- TaN in P63mc, #186: optB88-vdW unit cell volume 52.58 Å³, number of formula units Z 2
- IrNbTa2 in Fm-3m, #225: GGA-PBEsol unit cell volume (16 atoms) 262.2 Å³, volume per atom 16.39 Å³
- LiNi2Tl in P63/mmc: SevenNet-l3i5 (machine-learned potential) unit cell volume (8 atoms) 120.5 Å³
- SiGeO4 in F-43m, #216: DFT-LDA unit cell volume 452.7 Å³, number of formula units Z 4